Calculated properties

crystal; space group; functional; result
Al6Rh5Fe; P-3m1; r²SCAN; cell volume V (Z = 1) 155.4 Å³
PtSe2; R-3m; rev-vdW-DF2; "cell volume V (hexagonal axes) 208.3 Å³; number of atoms in the cell 9; volume per atom 23.14 Å³"
SrMg2Cd2; I4/mmm; HISS; "cell volume V 280.7 Å³; number of formula units Z 2"
Si2GeC; P-4m2; PBE; cell volume V (Z = 1) 61.10 Å³
RhCs2Cl4F2; I4/mmm; r²SCAN+rVV10; cell volume V (18 atoms) 479.3 Å³
Al4HfC4; P-3m1; r²SCAN; "cell volume V 104.9 Å³; number of atoms in the cell 9"
TiHf2C3; I4/mmm; r²SCAN; "cell volume V 141.2 Å³; number of formula units Z 2"
Cd3ZnS2Se2; Cm; r²SCAN+rVV10; "cell volume V 404.0 Å³; number of formula units Z 2; volume per atom 25.25 Å³"
AlGa3N2P2; Cm; PBEsol; "cell volume V 247.8 Å³; number of atoms in the cell 16"
CuCl; F-43m; B3LYP; "cell volume V 170.6 Å³; number of atoms in the cell 8"
NiCoSc; R3m; r²SCAN; "cell volume V (hexagonal axes) 487.8 Å³; number of formula units Z 12"
NpInNa2S4; P2/m; r²SCAN; "cell volume V 181.5 Å³; number of formula units Z 1"
Hf4SeS7; P3m1; SevenNet-l3i5+D3(BJ) (machine-learned potential); "cell volume V 264.2 Å³; number of formula units Z 1; volume per atom 22.02 Å³"
cubic SnK2Cl6; -; PBE; cell volume V (Z = 4) 1073 Å³
CaLiSb; P-62m; r²SCAN; "cell volume V (9 atoms) 226.1 Å³; volume per atom 25.12 Å³"
BeO; Fm-3m; PET-OMat-S (machine-learned potential); cell volume V (Z = 4) 49.11 Å³
AlGaAs2; P3m1; PET-OMat-S (machine-learned potential); "cell volume V 189.4 Å³; number of formula units Z 2"
ScRbF2Cl2; P4/mmm; r²SCAN; "cell volume V 139.4 Å³; number of atoms in the cell 6; volume per atom 23.23 Å³"
CuCo; Amm2; MEAM (force field); "cell volume V 138.5 Å³; number of formula units Z 6"
CuMgO2; I4_1/amd; LDA; cell volume V (Z = 4) 144.9 Å³
CrSi; P2_13; r²SCAN; "cell volume V (Z = 4) 98.64 Å³; volume per atom 12.33 Å³"
Cu3Au-type MnNi3; -; PBE; "cell volume V 45.34 Å³; number of formula units Z 1; volume per atom 11.33 Å³"
SiGe; P-6m2; GFN1-xTB (tight binding); "cell volume V 92.72 Å³; number of formula units Z 2"
luzonite Cu3AsS4; -; PBE; "cell volume V 300.2 Å³; number of formula units Z 2; volume per atom 18.76 Å³"